## 2H-SnS2 in P-3m1
derived from the RPA on formation and cohesion (on r2SCAN's orbitals) results
RPA-calculated energy of formation per atom of sulfur: -0.82 eV